Calculated properties

We ran r²SCAN with HSE06 band edges on the point defect Zr_La in La4 O7 Se3 Si2 (space group I41/amd, no. 141) (16h site at (0, 0.01, 0.33)) and found that its luminescence band width at 300 K for capture of a hole by the defect with charge 0 is 0.47 eV.
When the point defect Li_i in post-aragonite barium carbonate is calculated with r²SCAN with HSE06 band edges (remark: further charges may be stable), the luminescence band width at 300 K for capture of a hole by the defect with charge 0 is 1.10 eV.
When the point defect N_O in As1 O5 Sb1 (space group P212121, no. 19) (Wyckoff site 4a, x = 0.19, y = 0.02, z = 0.81) is calculated with r²SCAN with HSE06 band edges (remark: further charges may be stable), the luminescence band width at 300 K for capture of a hole by the defect with charge -1 is 0.69 eV.
When N on O's site in wolframite-type GaTaO4 (space group P2/c) (site 4g at 0.27 0.39 0.42) is calculated with HSE06 hybrid DFT, the emission FWHM at 300 K for electron capture in charge state 0 is 0.72 eV.
When the point defect Al_Ge in scheelite hafnium germanate is calculated with r²SCAN with HSE06 band edges, the emission FWHM at 300 K for electron capture in charge state 0 is 0.69 eV.
When the point defect V_Li in LiZn(CO3)(OH) (space group Pmn21, no. 31) is calculated with r²SCAN with HSE06 band edges (remark: further charges may be stable), the emission FWHM at 300 K for electron capture in charge state 0 is 0.89 eV.
We ran r²SCAN+rVV10 with HSE06 band edges on the point defect O_Te in Rb2 Te3 (space group Pnma, no. 62) (on the 4c site with fractional coordinates (0.24, 0.25, 0.78)) (remark: further charges may be stable) and found that its luminescence band width at 300 K for capture of a hole by the defect with charge -2 is 0.33 eV.
We ran r²SCAN with HSE06 band edges on Li on Zn's site in BaLa2ZnS5 (space group I4/mcm) and found that its emission FWHM at 300 K for electron capture in charge state 0 is 0.44 eV.